First-principles data

Within r2SCAN, CoZnGe (P4/nmm) is found to have an interband contribution to ε2 at 0.5 eV of 21, an interband contribution to ε2 at 0.75 eV of 18, an interband contribution to ε2 at 1 eV of 21, an interband contribution to ε2 at 1.25 eV of 21, an interband contribution to ε2 at 1.5 eV of 21 and an interband contribution to ε2 at 2 eV of 13. Sc3RuGa2AlGe2 (Amm2) was studied in r2SCAN, where its interband contribution to ε2 at 3 eV equals 21 and its interband contribution to ε2 at 5 eV equals 11. Ba2Zn3Si (Fmmm) was studied in r2SCAN, where its interband contribution to ε2 at 0.5 eV equals 54, its interband contribution to ε2 at 0.75 eV equals 54, its interband contribution to ε2 at 1 eV equals 29, its interband contribution to ε2 at 1.25 eV equals 25, its interband contribution to ε2 at 1.5 eV equals 18 and its interband contribution to ε2 at 2 eV equals 11. HfCo3B (Pm-3m) was studied in r2SCAN, where its interband contribution to ε2 at 3 eV equals 16 and its interband contribution to ε2 at 5 eV equals 13. Within r2SCAN, MgPt2 (C2/m) is found to have an interband contribution to ε2 at 0.5 eV of 77, an interband contribution to ε2 at 0.75 eV of 68, an interband contribution to ε2 at 1 eV of 49, an interband contribution to ε2 at 1.25 eV of 33, an interband contribution to ε2 at 1.5 eV of 26 and an interband contribution to ε2 at 2 eV of 18. Within r2SCAN, Ca5Pd4Au (P4/mmm) is found to have an interband contribution to ε2 at 3 eV of 4.7 and an interband contribution to ε2 at 5 eV of 3.6. Ni3Al7 (Im-3m) was studied in r2SCAN, where its interband contribution to ε2 at 0.5 eV equals 83, its interband contribution to ε2 at 0.75 eV equals 45, its interband contribution to ε2 at 1 eV equals 34, its interband contribution to ε2 at 1.25 eV equals 21, its interband contribution to ε2 at 1.5 eV equals 18 and its interband contribution to ε2 at 2 eV equals 35. Mg4TiTa3N8 (R-3m) was studied in r2SCAN, where its interband contribution to ε2 at 0.5 eV equals 2.4, its interband contribution to ε2 at 0.75 eV equals 0.77, its interband contribution to ε2 at 1 eV equals 0.47, its interband contribution to ε2 at 1.25 eV equals 0.36, its interband contribution to ε2 at 1.5 eV equals 0.39 and its interband contribution to ε2 at 2 eV equals 0.20. Al3C (R-3m) was studied in r2SCAN, where its interband contribution to ε2 at 3 eV equals 20 and its interband contribution to ε2 at 5 eV equals 5.5. VMnFe (P3m1) was studied in r2SCAN, where its interband contribution to ε2 at 0.5 eV equals 67, its interband contribution to ε2 at 0.75 eV equals 43, its interband contribution to ε2 at 1 eV equals 28, its interband contribution to ε2 at 1.25 eV equals 31, its interband contribution to ε2 at 1.5 eV equals 33 and its interband contribution to ε2 at 2 eV equals 27. ScAg2Zn9 (R-3m) was studied in r2SCAN, where its interband contribution to ε2 at 0.5 eV equals 86, its interband contribution to ε2 at 0.75 eV equals 50, its interband contribution to ε2 at 1 eV equals 41, its interband contribution to ε2 at 1.25 eV equals 43, its interband contribution to ε2 at 1.5 eV equals 32 and its interband contribution to ε2 at 2 eV equals 28. Within r2SCAN, TiCuGa (P-6m2) is found to have an interband contribution to ε2 at 3 eV of 10 and an interband contribution to ε2 at 5 eV of 20. Y2MgAg3 (P-3m1) was studied in r2SCAN, where its interband contribution to ε2 at 0.5 eV equals 115, its interband contribution to ε2 at 0.75 eV equals 39, its interband contribution to ε2 at 1 eV equals 16, its interband contribution to ε2 at 1.25 eV equals 11, its interband contribution to ε2 at 1.5 eV equals 9.3 and its interband contribution to ε2 at 2 eV equals 8.2. YMg4Ag (Pmma) was studied in r2SCAN, where its interband contribution to ε2 at 3 eV equals 7.6 and its interband contribution to ε2 at 5 eV equals 3.0. Within r2SCAN, Ag4InAl2 (P3m1) is found to have an interband contribution to ε2 at 3 eV of 8.3 and an interband contribution to ε2 at 5 eV of 2.9. Y6AuP2Se3 (C2/m) was studied in r2SCAN, where its interband contribution to ε2 at 3 eV equals 5.3 and its interband contribution to ε2 at 5 eV equals 7.7.